r2SCAN+rVV10 with HSE06 band edges gives LaSeF(0001) on Rb₂PbCl₆(111) a valence band offset (LaSeF relative to Rb₂PbCl₆) of 1.08 eV and a conduction band offset (LaSeF relative to Rb₂PbCl₆) of 1.25 eV. r2SCAN+rVV10 with HSE06 band edges predicts that SnS₂(0001) on rhombohedral MoS₂(0001) has a valence band offset (SnS₂ relative to MoS₂) of -1.62 eV and a conduction band offset (SnS₂ relative to MoS₂) of -0.75 eV. r2SCAN+rVV10 with HSE06 band edges predicts that cubic CsPbBr₃(110) on Al₅C₃N(0001) has a valence band offset (CsPbBr₃ relative to Al₅C₃N) of -0.432 eV and a conduction band offset (CsPbBr₃ relative to Al₅C₃N) of -1.71 eV. r2SCAN+rVV10 with HSE06 band edges gives trigonal Si₃N₄(101̄0) on MgAl₂O₄(110) a valence band offset (Si₃N₄ relative to MgAl₂O₄) of 1.91 eV and a conduction band offset (Si₃N₄ relative to MgAl₂O₄) of 0.78 eV. r2SCAN+rVV10 with HSE06 band edges gives R-3m CdCl2(0001) on Cm B4C(010) a valence band offset (CdCl₂ relative to B₄C) of -2.76 eV and a conduction band offset (CdCl₂ relative to B₄C) of -1.68 eV. r2SCAN+rVV10 with HSE06 band edges predicts that Sr₃SiO(100) on GaF₃(101̄4) has a valence band offset (Sr₃SiO relative to GaF₃) of 7.82 eV and a conduction band offset (Sr₃SiO relative to GaF₃) of 0.746 eV. r2SCAN+rVV10 with HSE06 band edges gives Sb₂TeSe₂(0001) on MgI₂(0001) a valence band offset (Sb₂TeSe₂ relative to MgI₂) of 1.75 eV and a conduction band offset (Sb₂TeSe₂ relative to MgI₂) of -1.88 eV. r2SCAN+rVV10 with HSE06 band edges gives NdRhO₃(001) on ZnSnP₂(110) (remark: 4f levels left out) a valence band offset (NdRhO₃ relative to ZnSnP₂) of -0.77 eV and a conduction band offset (NdRhO₃ relative to ZnSnP₂) of -0.22 eV. r2SCAN+rVV10 with HSE06 band edges predicts that cubic LaAlO₃(100) on hexagonal GaN(112̄0) has a valence band offset (LaAlO₃ relative to GaN) of -1.98 eV and a conduction band offset (LaAlO₃ relative to GaN) of -0.32 eV. r2SCAN+rVV10 with HSE06 band edges predicts that Sb₂S₃(101) on YCuS₂(100) has a valence band offset (Sb₂S₃ relative to YCuS₂) of 0.04 eV and a conduction band offset (Sb₂S₃ relative to YCuS₂) of -0.83 eV. r2SCAN+rVV10 with HSE06 band edges predicts that Ge₂Sb₂Te₅(0001) on cubic ZnS(110) has a valence band offset (Ge₂Sb₂Te₅ relative to ZnS) of 1.58 eV and a conduction band offset (Ge₂Sb₂Te₅ relative to ZnS) of -1.49 eV. r2SCAN+rVV10 with HSE06 band edges predicts that NiWO₄(010) on NiTiO₃(0001) has a valence band offset (NiWO₄ relative to NiTiO₃) of -0.70 eV and a conduction band offset (NiWO₄ relative to NiTiO₃) of -0.98 eV. r2SCAN+rVV10 with HSE06 band edges predicts that Pnma SrTa2O6(001) on P21/c Ba2TiO4(10-1), fit 2 has a valence band offset (SrTa₂O₆ relative to Ba₂TiO₄) of -0.541 eV and a conduction band offset (SrTa₂O₆ relative to Ba₂TiO₄) of -1.50 eV. r2SCAN+rVV10 with HSE06 band edges predicts that Sc₂Te₃(001) on AgInSe₂(110) has a valence band offset (Sc₂Te₃ relative to AgInSe₂) of 0.93 eV and a conduction band offset (Sc₂Te₃ relative to AgInSe₂) of 0.38 eV. r2SCAN+rVV10 with HSE06 band edges predicts that NaCl(100) on CsAu(110), lattice match 3 has a valence band offset (NaCl relative to CsAu) of -3.96 eV and a conduction band offset (NaCl relative to CsAu) of 1.66 eV. r2SCAN+rVV10 with dielectric-dependent hybrid r2SCAN band edges predicts that MgSiAs₂(001) on BeTe(100), lattice match 2 (remark: not checked against measurements) has a valence band offset (MgSiAs₂ relative to BeTe) of -0.38 eV and a conduction band offset (MgSiAs₂ relative to BeTe) of -1.12 eV. r2SCAN+rVV10 with HSE06 band edges predicts that PbSe(110) on As₂Se₃(010) has a valence band offset (PbSe relative to As₂Se₃) of 1.14 eV. r2SCAN+rVV10 with HSE06 band edges gives PbSe(100) on FeGa₃(001) a valence band offset (PbSe relative to FeGa₃) of 0.28 eV. r2SCAN+rVV10 with HSE06 band edges predicts that KLaO₂(0001) on SnO₂(100) has a valence band offset (KLaO₂ relative to SnO₂) of 2.85 eV and a conduction band offset (KLaO₂ relative to SnO₂) of 5.12 eV. r2SCAN+rVV10 with HSE06 band edges gives I4/mmm Ca4Sb2O(001) on Fm-3m SrO(100) a valence band offset (Ca₄Sb₂O relative to SrO) of 3.34 eV and a conduction band offset (Ca₄Sb₂O relative to SrO) of -0.0708 eV. r2SCAN+rVV10 with HSE06 band edges predicts that Rb₂PtS₂(011) on Ca₃WO₆(001) has a valence band offset (Rb₂PtS₂ relative to Ca₃WO₆) of 2.95 eV and a conduction band offset (Rb₂PtS₂ relative to Ca₃WO₆) of 0.74 eV. r2SCAN+rVV10 with HSE06 band edges predicts that KHgF₃(110) on Ag₂SO₄(011) has a valence band offset (KHgF₃ relative to Ag₂SO₄) of 0.32 eV and a conduction band offset (KHgF₃ relative to Ag₂SO₄) of -0.68 eV. r2SCAN+rVV10 with HSE06 band edges gives hexagonal MoS₂(0001) on Ba₃As₂O₈(0001) a valence band offset (MoS₂ relative to Ba₃As₂O₈) of 0.279 eV and a conduction band offset (MoS₂ relative to Ba₃As₂O₈) of -4.54 eV. r2SCAN+rVV10 with HSE06 band edges gives cubic ZrO₂(111) on La₂O₂Se(0001) a valence band offset (ZrO₂ relative to La₂O₂Se) of -2.02 eV and a conduction band offset (ZrO₂ relative to La₂O₂Se) of -0.288 eV.